Computed values

PET-MAD-S 1.6 (machine-learned potential) run on silver thioarsenate (I-42m, no. 121) finished: cell volume V = 365.2 Å³, number of formula units Z = 2
MS-PBEl run on Pt4Zn (I4/m) finished: cell volume V (Z = 2) = 146.5 Å³, volume per atom = 14.65 Å³
HSE run on CaGe(BO3)2 (R-3, no. 148) finished: unit cell volume (hexagonal axes, Z = 3) = 300.9 Å³
r²SCAN run on Dy5Tl3 (P63/mcm, no. 193) finished: volume of the conventional unit cell = 461.4 Å³, number of formula units Z = 2
Stillinger-Weber (force field) run on Zn2Hg2SSe2Te (Amm2, no. 38) finished: cell volume = 414.9 Å³, number of formula units Z = 2
r²SCAN run on ScAl5 (Cmmm) finished: unit-cell volume = 202.0 Å³, number of atoms in the cell = 12, volume per atom = 16.83 Å³
r2SCAN+SOC run on AgCu2Al (I-4m2, no. 119) finished: unit cell volume = 108.8 Å³, number of atoms in the cell = 8
r2SCANh run on sulvanite copper niobium selenide finished: unit cell volume = 182.6 Å³, number of atoms in the cell = 8
r2SCAN+rVV10 run on KPbSb (Pnma, no. 62) finished: cell volume (12 atoms) = 423.4 Å³, volume per atom = 35.28 Å³
r2SCAN+rVV10 run on ScCrTe4 (Imma) finished: cell volume V = 681.6 Å³, number of atoms in the cell = 24
PET-MAD-S 1.6 (machine-learned potential) run on TaHfW4 (C2/m, no. 12) finished: unit cell volume (Z = 2) = 203.9 Å³
r²SCAN run on Cu2ZnGeS2Te2 (Fmm2) finished: cell volume V (32 atoms) = 724.6 Å³
HSE run on Cu4Te3S (Pmn21, no. 31) finished: unit-cell volume = 372.8 Å³, number of atoms in the cell = 16
r²SCAN run on Cs4(CN)I3 (Cm, no. 8) finished: unit-cell volume = 745.7 Å³, number of atoms in the cell = 18
GGA-PBEsol run on Mn6In2CN (P4/mmm, no. 123) finished: unit cell volume (Z = 1) = 113.2 Å³
r²SCAN run on PtCd2 (Fm-3m) finished: conventional cell volume (12 atoms) = 259.6 Å³